Calculated properties

r2SCAN gives Ir₂GeAs (#26) a plasma energy of 3.70 eV, an rms band velocity at the Fermi level of 7.13 ×10⁵ m/s, a ρλ of 26.2 ×10⁻¹⁶ Ω m², a minimum plasma frequency of 2.62 eV, a maximum plasma energy ħω_p of 4.87 eV and a figure of merit ρλ along the optimal transport axis of 15.0 ×10⁻¹⁶ Ω m².